DFT results

Sn3Ni12Mo [P4/mmm, #123]; r2SCAN; E_hull 25 meV/atom; E_coh 4.54 eV per atom; Fermi-level density of states 0.58 per eV per atom; γ_bare 22.1 mJ/(mol K²); ρ 9.75 g/cm³; SOC-corrected formation energy -0.089 eV per atom
Pt9Nb2Sc [P4/mmm, #123]; r2SCAN; E_hull 56 meV/atom; E_coh 6.47 eV per atom; Fermi-level density of states 0.63 per eV per atom; γ_bare 17.9 mJ/(mol K²); ρ 17.49 g/cm³; SOC-corrected formation energy -0.776 eV per atom